Calculated properties

compound	space group	case	theory	remark	surface energy σ [J m-2]
rhombohedral Sc4Pd2AuGa	R-3m	(10-10) facet, 5.4 Å film	PET-OMat-S (machine-learned potential)	-	1.22
tetragonal BaPd2Sn2	P4/nmm	(100) facet, 4.7 Å film	HISS+SOC	doubtful: it includes the strain energy of another functional's geometry	0.73
orthorhombic Nb3CN2	Immm	(001) facet, 18.8 Å film	AM05	doubtful: it includes the strain energy of another functional's geometry	2.10
rhombohedral Ba2PbB6O12	R-3	(0001) facet	r²SCAN	-	0.22
hexagonal Al3TaN4	P63mc	(20-21) facet	r²SCAN	may be polar	2.28
monoclinic Fe3Ni8	C2/m	(31-2) facet	r²SCAN	-	2.20
Al2TiO5	Cmc21	(010) surface, ending in O over O and Ti	r²SCAN	-	1.47
orthorhombic Sc6Ni2Pd	Immm	(011) facet, no spin	r²SCAN	-	1.32
V5Se4	C2/m	(100) surface, ending in Se over V	r²SCAN	-	0.60
tetragonal BeGa2Te4	I-4	(103) facet	r²SCAN	-	0.42
monoclinic GdCuHg7Zn7Se8S8	Cm	(010) facet	r2SCAN+rVV10	-	0.47
monoclinic PbGeO4	P2/c	(011) facet	r²SCAN	-	1.01